First-principles data

crystal & method & remark & result \\
\hline
In₀.₆₂₅Al₀.₃₇₅As/InAs₀.₀₆₂₅P₀.₉₃₇₅ heterojunction, (001) orientation, at the in-plane lattice constant of InP & HSE06 + spin-orbit coupling & - & conduction band offset Ec(InAs₀.₀₆₂₅P₀.₉₃₇₅) − Ec(In₀.₆₂₅Al₀.₃₇₅As) -0.081 eV; valence band offset Ev(In₀.₆₂₅Al₀.₃₇₅As) − Ev(InAs₀.₀₆₂₅P₀.₉₃₇₅) 0.242 eV; calculated energy gap of In₀.₆₂₅Al₀.₃₇₅As 1.149 eV; calculated energy gap of InAs₀.₀₆₂₅P₀.₉₃₇₅ 1.309 eV \\
In₀.₈₁₂₅Ga₀.₁₈₇₅As/In₀.₆₈₇₅Al₀.₃₁₂₅As₀.₅P₀.₅ heterojunction, (001) orientation, at the in-plane lattice constant of InP & HSE06 + spin-orbit coupling & - & conduction band offset Ec(In₀.₆₈₇₅Al₀.₃₁₂₅As₀.₅P₀.₅) − Ec(In₀.₈₁₂₅Ga₀.₁₈₇₅As) 0.612 eV; valence band offset Ev(In₀.₈₁₂₅Ga₀.₁₈₇₅As) − Ev(In₀.₆₈₇₅Al₀.₃₁₂₅As₀.₅P₀.₅) 0.420 eV; calculated energy gap of In₀.₈₁₂₅Ga₀.₁₈₇₅As 0.421 eV; calculated energy gap of In₀.₆₈₇₅Al₀.₃₁₂₅As₀.₅P₀.₅ 1.45 eV \\
Y0.5Bi0.5Al0.5Lu0.5O3/AgNbO3 on Y0.5Bi0.5Al0.5Lu0.5O3(001) & a dielectric-dependent hybrid + spin-orbit coupling & this method failed a lab check: barrier for electrons & conduction band offset Ec(AgNbO₃) − Ec(Y₀.₅Bi₀.₅Al₀.₅Lu₀.₅O₃) -1.933 eV \\
ZnSe/Zn₀.₁₂₅Cd₀.₂₅Mg₀.₆₂₅S heterojunction, (001) orientation, at the in-plane lattice constant of ZnSe & HSE06 + spin-orbit coupling & - & conduction band offset Ec(Zn₀.₁₂₅Cd₀.₂₅Mg₀.₆₂₅S) − Ec(ZnSe) 0.071 eV; valence band offset Ev(ZnSe) − Ev(Zn₀.₁₂₅Cd₀.₂₅Mg₀.₆₂₅S) 1.163 eV; calculated energy gap of ZnSe 2.323 eV; calculated energy gap of Zn₀.₁₂₅Cd₀.₂₅Mg₀.₆₂₅S 3.558 eV \\